DFT results

Crystal & Symmetry & Functional & Result \\
\hline
Cu$_{2}$TiF$_{6}$ & P$\bar{3}$1m, No. 162 & r2SCAN+U & unit cell volume 106.0 Å³; number of formula units Z 1 \\
Cs$_{2}$Se$_{3}$ & Cmc2$_{1}$, No. 36 & r2SCAN+rVV10 & unit cell volume (20 atoms) 740.6 Å³ \\
Ag$_{2}$Co$_{5}$Cu & Cmmm, No. 65 & r2SCAN meta-GGA & unit cell volume 202.4 Å³; number of formula units Z 2 \\
alpha-triberyllium dinitride & - & r2SCAN meta-GGA & unit cell volume 534.4 Å³; number of formula units Z 16 \\
Pd$_{2}$Ge & Pnma, No. 62 & r2SCAN+rVV10 & unit cell volume 179.8 Å³; number of formula units Z 4 \\
Ba$_{4}$Zn$_{2}$Bi$_{3}$Sb & Cm, No. 8 & PET-OMat-S (machine-learned potential) & unit cell volume 780.6 Å³; number of formula units Z 2 \\
chalcopyrite CdSnSb$_{2}$ & - & PET-MAD-S 1.6 (machine-learned potential) & unit cell volume (16 atoms) 558.2 Å³ \\
CaO2 & C2/c & HSE06 hybrid DFT & unit cell volume (Z = 4) 148.7 Å³; volume per atom 12.39 Å³ \\
SiGe & I2$_{1}$2$_{1}$2$_{1}$, No. 24 & GFN1-xTB (tight binding) & unit cell volume 369.6 Å³; number of formula units Z 8 \\
Cu$_{2}$Co$_{2}$TeO$_{6}$ & C2/m, No. 12 & r2SCAN meta-GGA & unit cell volume 247.2 Å³; number of formula units Z 2 \\
Sr$_{2}$Au$_{4}$AgSn$_{3}$ & P$\bar{4}$m2, No. 115 & GGA-PBEsol & unit cell volume 239.8 Å³; number of formula units Z 1 \\
NbCo$_{2}$Si$_{2}$ & I4/mmm, No. 139 & r2SCAN meta-GGA & unit cell volume 125.7 Å³; number of atoms in the cell 10; volume per atom 12.57 Å³ \\
HfSiC$_{2}$ & P6$_{3}$mc, No. 186 & GGA-PBEsol & unit cell volume 207.7 Å³; number of formula units Z 4 \\
NaAuSe$_{2}$ & P2$_{1}$/c, No. 14 & HSE06 hybrid DFT & unit cell volume (Z = 4) 396.3 Å³ \\
mercuric tungstate & I4$_{1}$/a, No. 88 & HSE06 hybrid DFT & unit cell volume 318.0 Å³; number of formula units Z 4 \\
NiSc$_{3}$O$_{6}$ & P2$_{1}$/c, No. 14 & r2SCAN+U & unit cell volume 211.8 Å³; number of atoms in the cell 20 \\
RbMn$_{3}$As$_{5}$O$_{19}$ & Cm, No. 8 & PBE+U & unit cell volume (Z = 2) 838.9 Å³ \\
Co$_{3}$Ga$_{2}$Ge$_{2}$ & Immm, No. 71 & GGA-PBEsol & unit cell volume (Z = 2) 179.4 Å³ \\
Ni$_{2}$AuSn & F$\bar{4}$3m, No. 216 & GGA-PBE & unit cell volume (16 atoms) 244.5 Å³; volume per atom 15.28 Å³ \\
elemental silicon & - & GGA-PBE & unit cell volume 163.1 Å³; number of atoms in the cell 8 \\
gallium monoarsenide & - & GFN1-xTB (tight binding) & unit cell volume 192.7 Å³; number of atoms in the cell 8 \\
Pb2ZnS2Se & Cmc21 & MACE-MPA-0 (machine-learned potential) & unit cell volume 716.8 Å³; number of formula units Z 4; volume per atom 29.86 Å³ \\
Ir$_{7}$Co & I4/mmm, No. 139 & r2SCAN meta-GGA & unit cell volume (Z = 2) 222.7 Å³; volume per atom 13.92 Å³ \\
CoCu$_{2}$Be$_{2}$ & I4/mmm, No. 139 & r2SCAN meta-GGA & unit cell volume (Z = 2) 94.80 Å³ \\